{"compound": "Ce4S8Tl", "space_group": "C2/m", "method": "r2SCAN+rVV10", "calculated band gap in the semiconducting spin channel [eV]": 1.01}
{"compound": "O7V2Yb2 pyrochlore", "method": "r2SCAN+U", "calculated band gap in the semiconducting spin channel [eV]": 2.64}
{"compound": "Ag2CsO18P6", "space_group": "C2/m", "method": "DFT (r2SCAN)", "calculated band gap in the semiconducting spin channel [eV]": 0.79}